Computed values

Within r2SCAN+rVV10, P-6m2 WC(10-10) on Fm-3m SrS(100) is found to have a shortest distance across of 1.84 Å and an interface dipole of 2.04 eV.

C4H4CuN4O6 (space group Pmna) was studied in r2SCAN+rVV10, where its elastic constant (C44) equals 20.2 GPa, its elastic constant (C55) equals 5.4 GPa and its elastic constant (C66) equals 6.8 GPa.

The (0001) surface of NaBeAs (space group P63/mmc) (ending in half a plane of Na over BeAs, from the bulk band edges) was studied in r²SCAN, where its surface electron affinity equals 0.19 eV.

ZnMoN2 (space group P63/mmc) was studied in PET-MAD-S 1.6 (machine-learned potential) (remark: without LO-TO splitting), where its highest zone-center phonon equals 746 cm⁻¹.

Within r2SCAN+U, CsRbMnF5 (space group Pmmm) is found to have a mean Bader basin volume (Cs) of 34.7 Å³, a mean Bader basin volume (Rb) of 25.6 Å³, a mean Bader basin volume (Mn) of 7.4 Å³ and a mean Bader basin volume (F) of 15.5 Å³.

Within GGA-PBEsol, Pb3SnSe4 (space group R-3m) is found to have a volume of 27.8 Å³ per atom.

Within r²SCAN, BaAl4O7 (space group Pnma) is found to have a shear modulus of 50.3 GPa, a Young's modulus of 125 GPa, a Poisson ratio of 0.24, a density of 3.63 g/cm³, a hydrostatic bulk modulus of 79.9 GPa and a universal anisotropy index of 0.27.

Within r²SCAN, TaNiAl (space group Imma) is found to have a log moment slope with log volume of 4.39 and a hydrostatic bulk modulus of 202 GPa.

KTiO3 (space group C2/m) was studied in GGA-PBEsol, where its elastic Debye temperature equals 543.8 K.

Within r2SCAN shifted to the HSE06 gap, K2Cu(SeO3)2 (space group C2/m) is found to have a refractive index at 589 nm (at 47° from c) of 1.66, a refractive index at 589 nm (at 22° from a) of 1.83 and a refractive index at 589 nm (along b) of 1.89.

KFe2IO6 (space group R3) was studied in GGA-PBEsol, where its lowest optical phonon at the zone centre (negative if imaginary) equals 111.7 cm⁻¹.

Sr(NH2)2 (space group P21/c) was studied in r²SCAN, where its elastic constant (C46) equals 14.3 GPa.

K2LaPmTe4 (space group P2/m) was studied in r2SCAN+rVV10 shifted to the HSE06 gap (remark: 4f levels left out), where its theoretical onset above band gap equals 0.62 eV, its onset of direct absorption at 10 per μm equals 2.79 eV, its direct absorption at 589 nm equals 0.025 per μm and its efficiency of an ideal solar cell 0.5 μm thick by direct absorption equals 8.4 %.

Within r²SCAN, CaInGa4 (space group P6/mmm) is found to have a formation energy of -0.24 eV per atom.

Ag2BeSiTe4 (space group I-4) (T = 300 K) was studied in r2SCAN+rVV10, where its cubic forces at classical thermal displacements percent of harmonic equals 21, its four phonon percent of heat carrying phonons scattering equals 23 and its tunnelling percent of conductivity equals 6.

Within r2SCAN with spin–orbit coupling, K2SiP2 (space group Ibam) is found to have a undoped Seebeck coefficient (a, 900 K) of -905 μV/K, a undoped Seebeck coefficient (b, 900 K) of -373 μV/K and a undoped Seebeck coefficient (c, 900 K) of 14 μV/K.

The (101) facet of In3AlSb4 (space group I-42m) (terminated by a half layer of In, with Sb beneath, from the bulk band edges) was studied in HSE, where its surface ionization energy equals 4.76 eV.

Within HSE, Al substituting for Sn in ZnSnAsSb (space group I212121) (1 in 8) is found to have a theoretical widest gap near the Fermi level of 0.342 eV and a theoretical gap between filled and empty levels of 0.000 eV.

Within r²SCAN, MgPdPtCu (space group Pmmm) is found to have a mean Bader charge (Mg) of 1.62 e, a mean Bader charge (Pd) of -0.64 e, a mean Bader charge (Pt) of -1.10 e and a mean Bader charge (Cu) of 0.12 e.

Within r²SCAN, La2PdAl (space group P4/mmm) (remark: doubtful: it relaxed to a cell whose proportions differ from the given one's by over 8%; without LO-TO splitting) is found to have a highest zone-center phonon of 235 cm⁻¹.

Within r²SCAN, Mn2RhPt (space group P4/mmm) is found to have a states at the Fermi level of 0.89 per eV per atom.

Within r2SCAN+rVV10 with HSE06 band edges, a substitutional P impurity at the S site in YAuS2 (space group R-3m) is found to have a unpaired electrons (charge +1) of 2, a unpaired electrons (charge 0) of 1 and a unpaired electrons (charge -1) of 0.00.

ZrNiSb (space group P-6m2) was studied in r²SCAN, where its quadrupole coupling size (Ni) equals 11.9 MHz, its highest NQR line (Ni) equals 5.95 MHz, its field gradient Vzz (Sb) equals 2.22 ×10²¹ V/m², its field gradient's asymmetry (Sb) equals 0.00, its quadrupole coupling size (Sb) equals 29.1 MHz and its highest NQR line (Sb) equals 8.74 MHz.

Within r2SCAN+rVV10, C6H4BrNO (space group P21/c) is found to have an energy above hull of 367 meV/atom, a cohesive energy of 5.05 eV/atom and a density of 2.05 g/cm³.

Experimentally, LiInS2 (Pna21) has a band gap of 3.56 eV (298 K). LiInS2 (space group P-4m2) was studied in B3LYP, where its theoretical smallest direct gap equals 3.287 eV.

A substitutional F impurity at the S site in Cu2ZnSiTeS3 (space group Cm) (site 2a: 0.86 0 0.71) was studied in HSE, where its transition level above valence band (+1/-1) equals 1.21 eV and its transition level below conduction band (+1/-1) equals 0.64 eV.

C6H20FeN14O8 (space group P-1) was studied in r2SCAN+rVV10 shifted to the HSE06 gap, where its refractive index at long wavelengths equals 1.64, its electronic permittivity equals 2.68, its refractive index at 589 nm equals 1.67, its birefringence at long wavelengths equals 0.329, its birefringence at 589 nm equals 0.378 and its Abbe number equals 23.

Within r²SCAN, Sc4IrPt2 (space group R-3m) is found to have a mean Bader charge (Sc) of 1.61 e, a mean Bader charge (Ir) of -1.80 e and a mean Bader charge (Pt) of -2.32 e.

Li2CdGeO4 (space group Pmn21) was studied in r²SCAN, where its formation energy equals -1.94 eV per atom.

LaZn (space group Pnma) was studied in r²SCAN, where its permittivity at 633 nm (ε1) equals -7.4 and its permittivity at 633 nm (ε2) equals 29.

Within r²SCAN, Mg3Au4Al7 (space group C2/m) is found to have a plasma frequency of 5.52 eV, a rms Fermi velocity of 8.78 ×10⁵ m/s, a resistivity times mean free path of 15.1 ×10⁻¹⁶ Ω m², a lowest plasma frequency of 4.73 eV, a highest plasma frequency of 6.39 eV and a resistivity times mean free path along best axis of 12.0 ×10⁻¹⁶ Ω m².

Within r2SCAN+rVV10, Pnma SrNbO3(010) on I4/m Ga2Te5(121) (remark: this method failed a lab check: work of separation) is found to have a work of separation of 1.17 J/m².